Task: estimate the r2SCAN shifted to the HSE06 gap result for BiScIn2O6 [R3].
Answer: photon energy hν at the 1 per micron onset of direct absorption 3.96 eV, calculated absorption edge offset above Eg 0.15 eV, photon energy hν at the 10 per micron onset of direct absorption 4.10 eV, direct contribution to the absorption coefficient at 589 nm 0.00 per μm and photovoltaic efficiency limit of a 0.5 μm film from direct optical transitions 0.0 %